compound, space group, case, theory, remark, result
Pt₄CoNi₅, P4/mmm, -, LDA, -, lowest optical-branch frequency at the BZ center (negative for an imaginary mode) 52.32 cm-1
Ag₄TeF₁₀, I4/m, -, r²SCAN, -, saturation magnetization 0.11 T; spin polarisation P(E_F) -100 %
Ru₄Ni, I4/m, -, PBEsol, -, V/N 12.9 Å³ per atom
SrPtSb, P6₃/mmc, -, r2SCAN+rVV10, -, Fermi-level density of states g(E_F) in the presence of SOC 0.79 per eV per atom
Ni₂MnTe₃, P6₃/mmc, -, r2SCAN+rVV10, -, D_calc 7.59 g/cm3; ΔE vs. competing phases 66 meV atom⁻¹; E_coh per atom 3.73 eV/atom; DOS(E_F) 0.43 per eV per atom
PtTe2O6F2, P-3, -, LDA (VWN), -, DOS within ~0.4 eV of E_F 0.407 states/eV per atom
NH₄Y(C₂O₄)(SO₄)·H₂O, P2₁/c, "F on the O site (F_{O}), Wyckoff 4e, x = 0.18, y = 0.08, z = 0.95", DD-RSH-CAM, -, (+1/0) charge transition level above the VBM 5.47 eV; donor ionization energy (+1/0) 2.56 eV; acceptor ionization energy (0/-1) 5.93 eV; (0/-1) charge transition level below the CBM 2.09 eV
"I4/mmm In(001) on Cmcm TiSi2(010), fit 2", -, -, r2SCAN+rVV10, -, work of separation 1.88 J/m²; d_min (film–substrate) 2.63 Å; work function difference (In minus TiSi₂) 0.178 eV
Mg₂In₂S₅, P-3m1, -, HSE06, -, theoretical band gap 2.16 eV
a-Si₀.₅₃Al₀.₄₇OxNy (N/(N+O) = 0.24), -, -, r2SCAN with HSE06's shift, a learned potential made the glass, theoretical optical band gap (Tauc) 5.500 eV; refractive index at 633 nm 1.690
CdI2-type HfS₂, -, uniaxially strained by -1% along [0001], vdW-DF-C09, -, hole eff. mass (directional harmonic avg.) 0.578 m₀; elastic strain energy 0.309 meV atom⁻¹; uniaxial normal stress (compression negative) -0.478 GPa
SrSc₄O₆, C2/m, -, r²SCAN, -, D_calc 4.57 g/cm3; ΔE vs. competing phases 61 meV atom⁻¹; E_coh per atom 6.62 eV/atom; DOS(E_F) 0.16 per eV per atom
Li₃Ag₃ZnF₈, R-3m, -, r²SCAN, -, n-type DOS effective mass 0.71 m₀; conduction band effective density of states N_c at room temperature 1.5e+19 per cm³; energy of the next conduction band above the lowest one 3.40 eV; hole effective mass 6.1 m₀; density of states effective mass of holes 14 m₀; valence band effective density of states N_v at room temperature 1.4e+21 per cm³
BaPbF₄, P4/mmm, (100) facet, r²SCAN, -, surface energy γ 0.35 J/m²
Fm-3m Rh2P(100) on Fddd TiSi2(111), -, -, r2SCAN+rVV10, -, work of separation 4.89 J/m²; d_min (film–substrate) 2.19 Å; work function difference (Rh₂P minus TiSi₂) 0.27 eV
La3BeAlS7, P63, Be vacancy, r2SCAN with HSE06 band edges, further charges may be stable, "ZPL (e⁻ capture at q = +2) 1.89 eV; lattice relaxation energy for electron capture by the +2 charge state 1.43 eV; mean phonon energy E_ph for capture of an electron by the +2 charge state 24 meV; Huang–Rhys factor S (lower bound, electron capture, q = +2) 59.9; classical nonradiative multiphonon (NMP) barrier for electron capture in charge state +2 0.04 eV"